Computed values

HSE06 with spin–orbit coupling predicts that holes in rhombohedral AgO6SbSr3 [R-3c] has a Seebeck coefficient at 300 K and a carrier concentration of 1e+18 cm⁻³ of 745 uV/K, a Seebeck coefficient at 300 K and a carrier concentration of 1e+19 cm⁻³ of 547 uV/K, a Seebeck coefficient at 300 K and a carrier concentration of 1e+20 cm⁻³ of 349 uV/K and a Seebeck coefficient at 300 K and a carrier concentration of 1e+21 cm⁻³ of 157 uV/K.